{"formula": "TiNbCo4", "sg": "#216", "xc": "PET-OMat-S (machine-learned potential)", "conventional cell volume (Z = 4) [Å³]": 298.3, "volume per atom [Å³]": 12.43}
{"formula": "BSCl", "sg": "#186", "xc": "r²SCAN+rVV10", "cell volume (6 atoms) [Å³]": 100.1}
{"formula": "TaWTi2", "sg": "#216", "xc": "SevenNet-l3i5 (machine-learned potential)", "unit cell volume (Z = 4) [Å³]": 272.2}
{"formula": "Ca2RuZn6", "sg": "#164", "xc": "r²SCAN+SOC", "unit cell volume (9 atoms) [Å³]": 161.3}
{"formula": "Rb2SiF6", "sg": "P63mc", "xc": "r2SCAN", "volume of the conventional unit cell (Z = 2) [Å³]": 281.2}
{"formula": "Mn3Rh4Cu", "sg": "Pmmm", "xc": "r2SCAN", "unit cell volume (8 atoms) [Å³]": 108.5}
{"formula": "NbMoCr3C2", "sg": "#8", "xc": "PET-OMat-S (machine-learned potential)", "volume of the unit cell (Z = 2) [Å³]": 151.7, "volume per atom [Å³]": 10.84}
{"formula": "Ba2CaMgZn2Se6", "sg": "C2/m", "xc": "LDA", "unit cell volume [Å³]": 590.7, "number of formula units Z": 2}
{"formula": "In", "sg": "#166", "xc": "PBE+D3(BJ)", "unit cell volume (hexagonal axes) [Å³]": 78.94, "number of atoms in the cell": 3}
{"formula": "BS", "sg": "#164", "xc": "LDA", "unit cell volume (Z = 2) [Å³]": 53.72, "volume per atom [Å³]": 13.43}
{"formula": "TiIr4", "sg": "#87", "xc": "HSE06", "cell volume V [Å³]": 141.7, "number of formula units Z": 2}
{"formula": "GdY2N3", "sg": "#164", "xc": "MACE-MPA-0 (machine-learned potential)", "conventional cell volume (6 atoms) [Å³]": 90.52}
{"formula": "MoMnP", "sg": "P21/m", "xc": "r2SCAN", "conventional cell volume [Å³]": 229.1, "number of formula units Z": 6}
{"formula": "YMn4Al8", "sg": "I4/mmm", "xc": "r2SCAN", "unit-cell volume [Å³]": 402.2, "number of formula units Z": 2}
{"formula": "Rb3Mo2Br9", "sg": "#160", "xc": "r²SCAN+rVV10", "unit cell volume (hexagonal axes) [Å³]": 1299, "number of formula units Z": 3}
{"formula": "Na2SnSe2", "sg": "P2/c", "xc": "r2SCAN", "cell volume [Å³]": 275.8, "number of formula units Z": 2}
{"formula": "Pt4Zn3Ga", "sg": "#47", "xc": "optB86b-vdW", "volume of the unit cell [Å³]": 230.9, "number of formula units Z": 2}
{"formula": "orthorhombic Ta3N5", "xc": "r2SCAN", "cell volume (Z = 4) [Å³]": 409.3}
{"formula": "ordered Mg0.25Zn0.75O", "sg": "#156", "xc": "PBEsol", "volume of the conventional unit cell [Å³]": 94.89, "number of atoms in the cell": 8}
{"formula": "Na2CdCl4", "sg": "#55", "xc": "BLYP", "cell volume [Å³]": 365.4, "number of formula units Z": 2, "volume per atom [Å³]": 26.10}
{"formula": "RbFeF4", "sg": "#121", "xc": "r²SCAN+U", "conventional cell volume (Z = 2) [Å³]": 243.1}
{"formula": "Sr8Ca15TiSb16", "sg": "#8", "xc": "HSEsol", "cell volume V (Z = 2) [Å³]": 2800}
{"formula": "ordered Ge0.5Si2.5C", "sg": "#25", "xc": "PET-MAD-S 1.6 (machine-learned potential)", "volume of the conventional unit cell [Å³]": 117.7, "number of atoms in the cell": 8, "volume per atom [Å³]": 14.71}
{"formula": "SrRuIrAs2", "sg": "I-4m2", "xc": "PBEsol", "unit cell volume (10 atoms) [Å³]": 195.2}